Simulation summary

SrRhAs [P63/mmc] / DFT-HSE06 / conventional cell volume (6 atoms): 138.7 Å³
Pb1 Sn4 Te5 [R-3m, no. 166] / PET-OMat-S (machine-learned potential) / cell volume (hexagonal axes, Z = 3): 1001 Å³
Al4 Ta1 Ti1 [Amm2, no. 38] / PET-OMat-S (machine-learned potential) / volume of the conventional unit cell: 192.3 Å³ / number of atoms in the cell: 12
InS [C2/m] / optB88-vdW / cell volume (8 atoms): 194.9 Å³